{"formula": "NaLiCdTiO4", "sg": "I-4, no. 82", "case": "+1.5% biaxial strain in the (001) plane", "xc": "M08-SO", "calculated direct band gap [eV]": 7.796}
{"formula": "ZnHg3V4O14", "sg": "C2, no. 5", "xc": "r2SCAN", "average nearest-neighbor distance around Zn (CN = 6) [angstrom]": 2.119, "average nearest-neighbor distance around Hg (CN = 6) [angstrom]": 2.400}
{"formula": "BaAg2SiTe3Se", "sg": "P1, no. 1", "xc": "r²SCAN + spin-orbit coupling", "valence-band spin splitting Δ_v [meV]": 23, "linear spin-splitting coefficient for holes [eV Å]": 0.51, "SOC-induced conduction-band spin splitting [meV]": 19, "conduction band spin splitting parameter α_c [eV Å]": 0.49}
{"formula": "TeSe2", "sg": "C2, no. 5", "case": "(100) slab, outermost layer Se, subsurface Te, from the bulk band edges", "xc": "r²SCAN+rVV10", "surface IP [eV]": 5.16}
{"formula": "Sr2NiPtO6", "sg": "P2_1/c, no. 14", "xc": "HSE06", "magnitude of the largest Ni magnetic moment within atomic spheres [μ_B]": 1.75, "magnitude of the largest Pt magnetic moment within atomic spheres [μ_B]": 0.69, "magnitude of the largest O magnetic moment within atomic spheres [μ_B]": 0.22}
{"formula": "NbSe2S", "sg": "P2_1/m, no. 11", "xc": "r²SCAN+rVV10", "heat of formation [eV atom⁻¹]": -0.84}
{"formula": "ZrPt5Si", "sg": "P4/mmm, no. 123", "case": "(001) slab", "xc": "r2SCAN", "work function Φ [eV]": 5.23}
{"formula": "orthorhombic perovskite calcium zirconate", "case": "at 600 K", "xc": "r2SCAN", "cubic anharmonicity of the forces at classical thermal amplitudes as a percentage of the harmonic term": 21, "percentage contribution of four-phonon processes to the scattering of heat-carrying phonons": 22, "wave-like tunneling share of κ_L in percent": 36}
{"formula": "Tb/c-BN(110) metal-semiconductor junction", "xc": "r²SCAN with HSE06 band edges", "remark": "this method failed its lab check; 4f levels left out", "n-SBH [eV]": 2.87, "p-SBH [eV]": 2.91}
{"formula": "In2Te2S", "sg": "I4_1md, no. 109", "xc": "HSE06 + spin-orbit coupling", "undoped Seebeck coefficient α at 900 K (scattering rate ∝ DOS) [μV/K]": -369}
{"formula": "LaPdF6", "sg": "P-1", "xc": "r2SCAN", "C45 [GPa]": -6.9, "C46 [GPa]": -5.6, "C56 [GPa]": -15.1}
{"formula": "Ni0.71Hf0.15Al0.14 metallic glass", "xc": "r2SCAN", "remark": "a learned potential made the glass", "dens. [g/cc]": 9.656, "formation energy [eV atom⁻¹]": -0.351}
{"formula": "Na3CeBr6", "sg": "R3, no. 146", "xc": "r²SCAN+U", "site-resolved magnetic moment (Ce) [μ_B]": 1.01}
{"formula": "C15 Laves phase CeIr2", "xc": "r2SCAN", "crystallographic density D_x [g/cc]": 15.97, "energy relative to competing phases [meV/atom]": -96, "cohesive energy per atom [eV atom⁻¹]": 6.90}
{"formula": "Ca3MnNb3N8", "sg": "R-3m, no. 166", "xc": "r2SCAN", "remark": "metallic, and in good metals electrons carry most of the heat", "ratio of bulk modulus to shear modulus": 1.41, "longitudinal sound velocity v_L [km/s]": 8.39, "transverse sound velocity [km/s]": 5.06, "average speed of sound [km/s]": 5.60, "Debye temp. [K]": 721, "lower limit of lattice thermal conductivity [W/m·K]": 1.9}
{"formula": "EuGe39Se32S8", "sg": "P1, no. 1", "xc": "r2SCAN", "compression modulus [GPa]": 20}
{"formula": "F-43m ScAuSn(110) on Pnma Sb2S3(100)", "xc": "r²SCAN+rVV10", "work per unit area to separate the interface into two free surfaces [J/m²]": 1.21, "shortest nearest-neighbour distance across the interface [angstrom]": 2.46, "interface dipole potential [eV]": -0.630}
{"formula": "K2ReI6 (potassium hexaiodorhenate)", "sg": "P2_1/c, no. 14", "xc": "r²SCAN+rVV10", "remark": "without LO-TO splitting", "ω_max(Γ) [cm⁻¹]": 164}
{"formula": "La5Sb2Te2", "sg": "Cmce", "xc": "r²SCAN+rVV10", "spontaneous magnetization [T]": 0.039, "spin polarisation P(E_F) [%]": -27}
{"formula": "MnRhPtIn", "sg": "I-4m2, no. 119", "xc": "r2SCAN", "V/N [Å³ per atom]": 15.7}
{"formula": "Ba2CrCl6", "sg": "P21/c", "xc": "HSE06", "calculated bandgap [eV]": 3.44}
{"formula": "CaMgV2O7", "sg": "C2, no. 5", "xc": "HSE06", "heat of formation [eV atom⁻¹]": -2.75}
{"formula": "SrCu3Rh4O12", "sg": "Im-3", "xc": "r²SCAN+U", "EFG V_zz (Sr) [×10²¹ V/m²]": 0.00, "EFG V_zz (Cu) [×10²¹ V/m²]": -7.17, "Cu quadrupolar asymmetry parameter η_Q": 0.16, "magnitude of e²qQ/h at the Cu site [MHz]": 38.1, "max. NQR freq. (Cu) [MHz]": 19.2, "EFG V_zz (Rh) [×10²¹ V/m²]": 7.25}
{"formula": "SrZn11", "sg": "I4_1/amd, no. 141", "case": "Ga replacing Zn (Ga(Zn)) (site 3 of 3), 1 in 22", "xc": "HSE06", "electronic DOS in a window of about ±0.4 eV centered on the Fermi energy [states/eV per atom]": 0.189}
{"formula": "Eu3Mg2Cu2P4", "sg": "P-3m1, no. 164", "case": "on the lattice of Ba3Mg2Cu2P4", "xc": "HSE06", "max. atomic spin moment m_s [μ_B]": 6.986}
{"formula": "MgV2Ir3Sb3", "sg": "Cc, no. 9", "xc": "r2SCAN", "VB1–VB2 splitting [eV]": 0.06}
{"formula": "V2CrCoIr2Al2", "sg": "P-4m2", "xc": "r2SCAN", "occupation n_5d per Ir atom": 8.0, "band center ε_5d − E_F of occupied Ir states [eV]": -4.07, "occupation n_3p per Al atom": 2.5, "band center ε_3p − E_F of occupied Al states [eV]": -4.14}
{"formula": "C20H22N8Pd", "sg": "P-1, no. 2", "xc": "r²SCAN + spin-orbit coupling", "valence-band spin splitting Δ_v [meV]": 0.00, "linear spin-splitting coefficient for holes [eV Å]": 0.00, "SOC-induced conduction-band spin splitting [meV]": 0.00, "conduction band spin splitting parameter α_c [eV Å]": 0.00}
{"formula": "Ge6SnSi3C6", "sg": "Pm, no. 6", "xc": "r2SCAN", "electron effective mass [m₀]": 0.32}
{"formula": "NiAs-type nickel bismuthide", "case": "(0001) slab, outermost layer half a plane of Bi, subsurface Ni", "xc": "r2SCAN", "work function Φ [eV]": 4.45}
{"formula": "rock-salt manganese mononitride", "sg": "Fm-3m, no. 225", "xc": "r2SCAN", "orientation-averaged linear expansion coefficient α(300 K) [×10⁻⁶ K⁻¹]": 9.7, "average linear thermal expansion coefficient between 300 and 1000 K [×10⁻⁶ K⁻¹]": 11.4, "fully quasi-harmonic thermal expansion coefficient at 300 K [×10⁻⁶ K⁻¹]": 10.2, "average Gruneisen parameter at 300 K": 1.56, "(∂P/∂T)_V at 300 K [MPa/K]": 5.7, "zero-point volume expansion [% of volume]": 0.87}
{"formula": "diamond cubic silicon", "case": "pair made of a Mn interstitial and a substitutional Au dopant (Mn(i)–Au(Si))", "xc": "HSE06", "remark": "Au_Si–Mn_i(+2) may not be converged; at or just beyond a band edge in HSE06", "ε(+/2+) − E_v [eV]": -0.07, "E_c − ε(+/2+) [eV]": 1.21}